P-421m AgYTe2(100) on I-4 BAsO4(100) by r2SCAN+rVV10 with HSE06 band edges -> valence band step from BAsO4 to AgYTe2 5.05 eV, conduction band step from BAsO4 to AgYTe2 -0.256 eV
film of ZrS3(001) (P2_1/m) on Sc2O3(110) (Ia-3) by r2SCAN+rVV10 with HSE06 band edges -> valence band step from Sc2O3 to ZrS3 -0.133 eV, conduction band step from Sc2O3 to ZrS3 -3.85 eV
Pna21 BeSiN2(010) on P3221 CaIr2P2(10-10) by r2SCAN+rVV10 with HSE06 band edges -> valence band step from CaIr2P2 to BeSiN2 -2.08 eV, conduction band step from CaIr2P2 to BeSiN2 3.75 eV
Fm-3m NaCl(110) on Fm-3m CdO(100) by r2SCAN+rVV10 with HSE06 band edges -> valence band step from CdO to NaCl -2.00 eV, conduction band step from CdO to NaCl 3.81 eV
film of AgInSe2(103) (I-42d) on AgGaSe2(103) (I-42d) by r2SCAN+rVV10 with dielectric-dependent hybrid r2SCAN band edges (remark: not checked against measurements) -> valence band step from AgGaSe2 to AgInSe2 0.03 eV, conduction band step from AgGaSe2 to AgInSe2 -0.53 eV
film of CaF2(110) (Fm-3m) on Si(110) (Fd-3m), lattice match 4 by r2SCAN+rVV10 with HSE06 band edges -> valence band step from Si to CaF2 -6.06 eV, conduction band step from Si to CaF2 2.31 eV; vs observed: the interface of Si with CaF2: conduction band offset = 2.3 eV (CaF2's edge is the higher, film, (111) face, XPS)
film of Ag2BaS2(0001) (P-3m1) on GeO2(100) (P4_2/mnm) by r2SCAN+rVV10 with HSE06 band edges -> valence band step from GeO2 to Ag2BaS2 3.30 eV, conduction band step from GeO2 to Ag2BaS2 1.54 eV
film of La2O2Te(103) (I4/mmm) on RbCaF3(110) (Pm-3m) by r2SCAN+rVV10 with HSE06 band edges -> valence band step from RbCaF3 to La2O2Te 5.40 eV, conduction band step from RbCaF3 to La2O2Te -0.698 eV
film of CsICl2(0001) (R-3m) on MoSe2(0001) (P6_3/mmc) by r2SCAN+rVV10 with HSE06 band edges -> valence band step from MoSe2 to CsICl2 -0.93 eV, conduction band step from MoSe2 to CsICl2 0.87 eV
film of CaMg2Bi2(0001) (P-3m1) on MoSe2(0001) (P6_3/mmc) by r2SCAN+rVV10 with HSE06 band edges -> valence band step from MoSe2 to CaMg2Bi2 1.39 eV, conduction band step from MoSe2 to CaMg2Bi2 0.562 eV
Fm-3m PrN(100) on I41/a CaZnF4(001) by r2SCAN+rVV10 with HSE06 band edges (remark: 4f levels left out) -> valence band step from CaZnF4 to PrN 5.07 eV, conduction band step from CaZnF4 to PrN -2.33 eV
P-3m1 SrMg2As2(0001) on F-43m ZnS(110) by r2SCAN+rVV10 with HSE06 band edges -> valence band step from ZnS to SrMg2As2 1.26 eV, conduction band step from ZnS to SrMg2As2 -0.282 eV
film of Y2SiO5(20-1) (C2/c) on BaAu2O4(112) (I4_1/a) by r2SCAN+rVV10 with HSE06 band edges -> valence band step from BaAu2O4 to Y2SiO5 -0.84 eV, conduction band step from BaAu2O4 to Y2SiO5 2.72 eV
F-43m YNiBi(100) on Fm-3m SrTe(100) by r2SCAN+rVV10 with HSE06 band edges -> valence band step from SrTe to YNiBi 1.98 eV, conduction band step from SrTe to YNiBi 0.00 eV
film of BiVO4(010) (Pbcn) on CaSnO3(0001) (R-3) by r2SCAN+rVV10 with HSE06 band edges -> valence band step from CaSnO3 to BiVO4 -2.18 eV, conduction band step from CaSnO3 to BiVO4 -3.44 eV
R-3 La4Ti3O12(10-14) on Pm-3m TlCl(100) by r2SCAN+rVV10 with HSE06 band edges -> valence band step from TlCl to La4Ti3O12 -0.463 eV, conduction band step from TlCl to La4Ti3O12 1.77 eV
Fd-3m Gd2Sn2O7(110) on Fm-3m PbSe(110) by r2SCAN+rVV10 with HSE06 band edges (remark: 4f levels left out) -> valence band step from PbSe to Gd2Sn2O7 -2.52 eV, conduction band step from PbSe to Gd2Sn2O7 1.72 eV
film of SrS(100) (Fm-3m) on GaAs(110) (F-43m) by r2SCAN+rVV10 with HSE06 band edges -> valence band step from GaAs to SrS -1.27 eV, conduction band step from GaAs to SrS 0.840 eV
film of HgI2(001) (P4_2/nmc) on Er2O2Se(0001) (P-3m1) by r2SCAN+rVV10 with HSE06 band edges (remark: 4f levels left out) -> valence band step from Er2O2Se to HgI2 -1.54 eV, conduction band step from Er2O2Se to HgI2 -2.74 eV
film of Ga2AsP(001) (P-4m2) [zincblende (100)] on La2Sn2O7(100) (Fd-3m) by r2SCAN+rVV10 with HSE06 band edges -> valence band step from La2Sn2O7 to Ga2AsP 3.04 eV, conduction band step from La2Sn2O7 to Ga2AsP 0.362 eV
F-43m AlSb(100) on F-43m InAs(100), fit 3 by r2SCAN+rVV10 with dielectric-dependent hybrid r2SCAN band edges -> valence band step from InAs to AlSb 0.15 eV; vs observed: the interface of AlSb with InAs: valence band offset = 0.13 eV (AlSb's edge is the higher, (001) face)
film of GaP(110) (F-43m) on Ge(110) (Fd-3m), lattice match 3 by DFT-HSE06 (remark: this method missed its lab check) -> valence band step from Ge to GaP -1.11 eV, conduction band step from Ge to GaP 0.39 eV; vs observed: the interface of Ge with GaP: valence band offset = 0.8 eV (in size, photoemission), conduction band offset = 0.77 eV (GaP's edge is the higher, (110) face, amorphous Ge on GaP(110), photoemission)
film of ScAlO3(001) (Pnma) on CuI(110) (F-43m) by r2SCAN+rVV10 with HSE06 band edges -> valence band step from CuI to ScAlO3 -2.37 eV, conduction band step from CuI to ScAlO3 1.61 eV
film of Zn3Mo2O9(001) (P2_1/m) on SrCl2(110) (Fm-3m) by r2SCAN+rVV10 with HSE06 band edges -> valence band step from SrCl2 to Zn3Mo2O9 0.288 eV, conduction band step from SrCl2 to Zn3Mo2O9 -1.95 eV